TlAgCdTe3 (Cm) was studied in r2SCAN, where its phonon mean free path at 50% cumulative lattice thermal conductivity at 300 K (BTE, r2SCAN) equals 87.2 nm and its fractional four-phonon contribution to the inverse lifetime of heat-carrying phonons at 300 K from Boltzmann transport theory at the r2SCAN level equals 32.0 %.

Within r2SCAN, MnIrO4 (I4_1md) is found to have a phonon mean free path at 50% cumulative lattice thermal conductivity at 300 K (BTE, r2SCAN) of 161.8 nm and a fractional four-phonon contribution to the inverse lifetime of heat-carrying phonons at 300 K from Boltzmann transport theory at the r2SCAN level of 2.0 %.

Within r2SCAN, Cu2GeTe2S (Cmc2_1) is found to have a phonon mean free path at 50% cumulative lattice thermal conductivity at 300 K (BTE, r2SCAN) of 63.1 nm and a fractional four-phonon contribution to the inverse lifetime of heat-carrying phonons at 300 K from Boltzmann transport theory at the r2SCAN level of 10.6 %.

SrIn2As2 (P6_3/mmc) was studied in r2SCAN+rVV10, where its phonon mean free path at 50% cumulative lattice thermal conductivity at 300 K (BTE, r2SCAN) equals 37.1 nm and its fractional four-phonon contribution to the inverse lifetime of heat-carrying phonons at 300 K from Boltzmann transport theory at the r2SCAN level equals 6.9 %.

Bi3InS6 (R3m) was studied in r2SCAN+rVV10, where its phonon mean free path at 50% cumulative lattice thermal conductivity at 300 K (BTE, r2SCAN) equals 19.0 nm, its average LTC at 300 K excluding isotope scattering, from r2SCAN Boltzmann transport calculations equals 1.46 W m⁻¹ K⁻¹, its fractional four-phonon contribution to the inverse lifetime of heat-carrying phonons at 300 K from Boltzmann transport theory at the r2SCAN level equals 13.9 % and its lattice contribution to the thermal conductivity at 300 K, maximized over direction (Boltzmann equation, r2SCAN functional) equals 1.92 W m⁻¹ K⁻¹.